[r2SCAN] C15 NbCr2: resistivity rise at 300 K = 0.38 % per K, resistivity at 77 K = 6.9 μΩ cm, resistivity of 8nm wire along best of three axes at 300 K = 71 μΩ cm, current weighted mean free path at 300 K = 2.3 nm, Drude lifetime at 300 K = 5.3 fs, electronic thermal conductivity by Wiedemann Franz at 300 K = 13 W/(m K)
[r2SCAN] Ba3Nb2O7 (I4/mmm): resistivity rise at 300 K = 0.47 % per K, resistivity at 77 K = 1.4 μΩ cm, resistivity of 8nm wire along best of three axes at 300 K = 24 μΩ cm, current weighted mean free path at 300 K = 12 nm, Drude lifetime at 300 K = 22 fs, electronic thermal conductivity by Wiedemann Franz at 300 K = 36 W/(m K)
[r2SCAN] Sr2Pd2Al (Fdd2, No. 43): resistivity rise at 300 K = 0.35 % per K, resistivity at 77 K = 14 μΩ cm, resistivity of 8nm wire along best of three axes at 300 K = 75 μΩ cm, current weighted mean free path at 300 K = 5.0 nm, Drude lifetime at 300 K = 11 fs, electronic thermal conductivity by Wiedemann Franz at 300 K = 9.6 W/(m K)
[r2SCAN] sudburyite (PdSb) (P63/mmc): resistivity rise at 300 K = 0.34 % per K, resistivity at 77 K = 3.1 μΩ cm, resistivity of 8nm wire along best of three axes at 300 K = 28 μΩ cm, current weighted mean free path at 300 K = 7.6 nm, Drude lifetime at 300 K = 7.1 fs, electronic thermal conductivity by Wiedemann Franz at 300 K = 50 W/(m K)
[r2SCAN] Zr3O (R32, No. 155): resistivity rise at 300 K = 0.37 % per K, resistivity at 77 K = 15 μΩ cm, current weighted mean free path at 300 K = 4.6 nm, Drude lifetime at 300 K = 17 fs, electronic thermal conductivity by Wiedemann Franz at 300 K = 7.2 W/(m K), plasma energy = 1.7 eV
[r2SCAN] ScZrSnC (P63mc, No. 186): resistivity rise at 300 K = 0.41 % per K, resistivity at 77 K = 2.1 μΩ cm, resistivity of 8nm wire along best of three axes at 300 K = 24 μΩ cm, current weighted mean free path at 300 K = 14 nm, Drude lifetime at 300 K = 21 fs, electronic thermal conductivity by Wiedemann Franz at 300 K = 42 W/(m K)
[r2SCAN] YCu4Al (Cmmm, No. 65): resistivity rise at 300 K = 0.36 % per K, resistivity at 77 K = 1.7 μΩ cm, resistivity of 8nm wire along best of three axes at 300 K = 18 μΩ cm, current weighted mean free path at 300 K = 9.5 nm, Drude lifetime at 300 K = 13 fs, electronic thermal conductivity by Wiedemann Franz at 300 K = 69 W/(m K)
[r2SCAN] CaPt3P (P4/nmm, No. 129): resistivity rise at 300 K = 0.35 % per K, resistivity at 77 K = 15 μΩ cm, resistivity of 8nm wire along best of three axes at 300 K = 75 μΩ cm, current weighted mean free path at 300 K = 3.7 nm, Drude lifetime at 300 K = 4.9 fs, electronic thermal conductivity by Wiedemann Franz at 300 K = 10 W/(m K)
[r2SCAN] CaZrNi2As2 (P63/mmc, No. 194): resistivity rise at 300 K = 0.35 % per K, resistivity at 77 K = 6.6 μΩ cm, resistivity of 8nm wire along best of three axes at 300 K = 41 μΩ cm, current weighted mean free path at 300 K = 6.4 nm, Drude lifetime at 300 K = 12 fs, electronic thermal conductivity by Wiedemann Franz at 300 K = 20 W/(m K)
[r2SCAN] cubic Laves phase CuBe2: resistivity rise at 300 K = 0.48 % per K, resistivity at 77 K = 0.31 μΩ cm, resistivity of 8nm wire along best of three axes at 300 K = 23 μΩ cm, current weighted mean free path at 300 K = 30 nm, Drude lifetime at 300 K = 30 fs, electronic thermal conductivity by Wiedemann Franz at 300 K = 150 W/(m K)